Simulation summary

At the HSE06 level, NaGeSbO$_{5}$ (Pna2$_{1}$) shows a calculated minimum direct energy gap of 4.46 eV, a calculated band gap with SOC of 4.46 eV and a calculated direct band gap with SOC of 4.46 eV.
At the r2SCAN0 level, RbCdPO$_{4}$ (I$\bar{4}$) shows a calculated band gap E$_{g}$ of 6.00 eV.
At the r2SCAN level, VCr$_{2}$Cu (Cmme) shows a largest atomic magnetic moment of 2.44 μ_B, a volume magnetization μ$_{0M}$ of 0.00 T, a magnitude of the spin polarisation P at the Fermi energy of 0.00 % and an energy gain of the FM state over the most stable alternative spin configuration of -185 meV per magnetic atom.
According to r2SCAN+U, LiCo$_{2}$O$_{4}$ (C2/c) has a largest atomic magnetic moment of 1.02 μ_B, a volume magnetization μ$_{0M}$ of 0.00 T and an energy gain of the FM state over the most stable alternative spin configuration of -5 meV per magnetic atom.
At the r2SCAN+rVV10 level, Ho$_{6}$YSe$_{8}$ (Fm$\bar{3}$m) shows an atomic volume of 24.3 Å^3/atom.
In the lab, bulk Bi2Se3 (tetradymite, R-3m) shows a band gap of 0.27 eV (298 K). According to HSE06, the (100) surface of Bi2Se3 (P21/m) (21.7 Å film) has a calculated band gap E$_{g}$ of 1.58 eV.
At the r2SCAN level, TiNbPd$_{6}$ (P4/mmm) shows a ΔH$_{f}$ of -0.48 eV per atom.
As measured, BaCuSi4O10 (P4/ncc) has a refractive index of 1.593 (at 589 nm, least principal value). At the HSE06 level, Han blue (BaCuSi$_{4}$O$_{10}$) shows an ε$_{∞}$ of 2.57, an index of refraction of 1.60, a birefringence of 0.041, an electronic zero-frequency reflectivity R(0) of 0.054 and an α$_{el}$ of 18.5 Å³ per formula unit.
According to r2SCAN+rVV10, Ba$_{2}$ZnHfS$_{5}$ (Cmc2$_{1}$) has an elastic stiffness C44 of 21.4 GPa, an elastic stiffness C55 of 38.3 GPa and an elastic stiffness C66 of 35.3 GPa.
At the r2SCAN level, ordered Ta$_{0.4}$Nb$_{0.6}$ (Fmmm) shows a calculated band gap with SOC of 0.00 eV.
At the HSE06 + spin-orbit coupling level, electrons in orthorhombic SrSnO3 (Pnma) shows a thermoelectric power at 900 K and a carrier density of 1e+18 cm⁻³ of -497 μV K⁻¹, a thermoelectric power at 900 K and a carrier density of 1e+19 cm⁻³ of -301 μV K⁻¹ and a thermoelectric power at 900 K and a carrier density of 1e+20 cm⁻³ of -126 μV K⁻¹.
At the MACE-MPA-0 (machine-learned potential) level, BaMgGe (Pnma) shows a ΔH$_{f}$ of -0.49 eV per atom.
According to r2SCAN+rVV10 with HSE06 band edges, the rhombohedral LiRhO$_{2}$(0001)/rhombohedral calcium cyanamide (01$\bar{1}$2) heterojunction has a ΔE$_{v}$ (LiRhO$_{2}$ relative to CaCN$_{2}$) of 0.21 eV and a ΔE$_{c}$ (LiRhO$_{2}$ relative to CaCN$_{2}$) of -1.26 eV.
At the r2SCAN level, Sr$_{2}$AlFeO$_{6}$ (Fm$\bar{3}$m) (remark: not the ground state) shows an ω$_{max}$(Γ) of the simulation cell of 768.5 cm⁻¹, a largest single-site spin moment (m$_{max}$) of 2.391 μ_B, a density of states within about 0.4 eV of the Fermi energy of 0.134 states/eV per atom and a spin polarization P close to the Fermi level of -46.16 %.
At the r2SCAN level, Sr$_{2}$Pt$_{2}$Zn$_{15}$ (R$\bar{3}$m) shows a Bader volume averaged over Sr sites of 18.1 Å³, a Bader volume averaged over Pt sites of 21.4 Å³ and a Bader volume averaged over Zn sites of 15.6 Å³.
According to r2SCAN, the (0001) surface of Ti10Si7 (P-31m) (ending in 3 Ti over 3 Si) has an electron work function of 4.01 eV.